DFT (r2SCAN) gives TiAl₃ in I4/mmm an energy above hull (E_hull) of 0.0 meV atom⁻¹, an atomization energy per atom of 4.30 eV per atom, an electronic DOS g(EF) of 0.31 per eV per atom, a bare linear specific-heat coefficient γb of 2.88 mJ/(mol K²) and a D_calc of 3.43 g cm⁻³. Experimentally, TiAl3 (tetragonal, I4/mmm) has a density of 3.37 g/cm³.
DFT (r2SCAN) gives Hf2CuIn in P4/mmm an energy above hull (E_hull) of 101 meV atom⁻¹, an atomization energy per atom of 4.91 eV per atom, an electronic DOS g(EF) of 0.61 per eV per atom, a bare linear specific-heat coefficient γb of 5.72 mJ/(mol K²), a D_calc of 11.75 g cm⁻³ and a DFT+SOC formation energy of -0.161 eV per atom.
DFT (r2SCAN) predicts that CaFeRuAs₂ in I-4m2 has an energy above hull (E_hull) of 87 meV atom⁻¹, an atomization energy per atom of 4.35 eV per atom, an electronic DOS g(EF) of 0.28 per eV per atom, a bare linear specific-heat coefficient γb of 3.25 mJ/(mol K²) and a D_calc of 6.23 g cm⁻³.
DFT (r2SCAN) predicts that Rh₅Zn₄Ge in P4/mmm has an energy above hull (E_hull) of 60 meV atom⁻¹, an atomization energy per atom of 4.18 eV per atom, an electronic DOS g(EF) of 0.33 per eV per atom, a bare linear specific-heat coefficient γb of 7.9 mJ/(mol K²) and a D_calc of 10.53 g cm⁻³.
DFT (r2SCAN) gives Y₆CoS₄ in Cmcm an energy above hull (E_hull) of 0.0 meV atom⁻¹, an atomization energy per atom of 5.43 eV per atom, an electronic DOS g(EF) of 0.42 per eV per atom, a bare linear specific-heat coefficient γb of 10.8 mJ/(mol K²) and a D_calc of 4.81 g cm⁻³.
DFT (r2SCAN) gives SrTaO3 in Pnma an energy above hull (E_hull) of 72 meV atom⁻¹, an atomization energy per atom of 6.78 eV per atom, an electronic DOS g(EF) of 0.24 per eV per atom, a bare linear specific-heat coefficient γb of 2.80 mJ/(mol K²), a D_calc of 8.06 g cm⁻³ and a DFT+SOC formation energy of -3.123 eV per atom.
DFT (r2SCAN) predicts that ZrTiMoCu in F-43m has an energy above hull (E_hull) of 92 meV atom⁻¹, an atomization energy per atom of 5.03 eV per atom, an electronic DOS g(EF) of 0.74 per eV per atom, a bare linear specific-heat coefficient γb of 7.00 mJ/(mol K²) and a D_calc of 7.55 g cm⁻³.
DFT (r2SCAN) gives YZn₂P₂ in P-3m1 an energy above hull (E_hull) of 105 meV atom⁻¹, an atomization energy per atom of 3.56 eV per atom, an electronic DOS g(EF) of 0.30 per eV per atom, a bare linear specific-heat coefficient γb of 3.55 mJ/(mol K²) and a D_calc of 5.06 g cm⁻³.